Computed values

r2SCAN meta-GGA gives L10 VIr a cell volume (Z = 1) of 27.40 Å³.